{"compound": "Sr3Ga2Al3", "space_group": "P63/mmc", "method": "r2SCAN meta-GGA", "volume [Å³/atom]": 25}
{"compound": "M-yttrium tantalate", "space_group": "C2/c", "system": "fluorine replacing oxygen, 8f site at (0.16, 0.29, 0.66), most favorable growth conditions for the defect", "method": "r2SCAN with HSE06 band edges", "formation energy with Fermi level at valence band top (charge +1) [eV]": -3.49, "formation energy with Fermi level at valence band top (charge 0) [eV]": 0.90, "formation energy with Fermi level at valence band top (charge -1) [eV]": 6.29}
{"compound": "MgSc2O4", "space_group": "Fd-3m", "method": "GW (G₀W₀@r2SCAN)", "computed least direct gap [eV]": 6.81, "quasiparticle weight at valence top": 0.77, "quasiparticle weight at conduction bottom": 0.80}
{"compound": "NiTi₂Te₄", "space_group": "C2/m", "method": "r2SCAN meta-GGA", "magnetisation [T]": 0.004, "spin polarisation at Fermi level [%]": 57}